Computed values

Crystal; Symmetry; Theory; Remark; Result
orthorhombic AgCrVO4; Pmma, orthorhombic; r2SCAN+U; the magnetic order is undecided; net magnetic moment 4.00 μB per formula unit
monoclinic Al6C5; C2/m, monoclinic; r2SCAN; -; total magnetic moment per formula unit 0.00 μB